Computed values

formula  system  method  remark  r2SCAN+U Boltzmann-transport lattice thermal conductivity κl along the highest-κ direction at 100 K [W/m-K]  r2SCAN+U BTE mean phonon thermal conductivity at 100 K neglecting phonon-isotope scattering [W/m-K]  lattice thermal conductivity along the a axis at 100 K from the Boltzmann transport equation with r2SCAN+U [W/m-K]  b-axis lattice thermal conductivity κl at T = 100 K from Boltzmann transport theory at the r²SCAN+U level [W/m-K]  c-axis lattice thermal conductivity at 100 K from the Boltzmann transport equation with r2SCAN+U [W/m-K]
monoclinic cupric oxide  temperature: 100  r2SCAN+U  without scattering by spins  310.93  289.09  305.56  264.60  144.11